Computed values

Nb<sub>5</sub>Tl intermetallic (space group Cmmm); HSE06; unit cell volume 221.1 Å³; number of atoms in the cell 12
V<sub>5</sub>WRu<sub>4</sub> intermetallic (space group P4/mmm); SevenNet-l3i5 (machine-learned potential); unit cell volume 138.8 Å³; number of formula units Z 1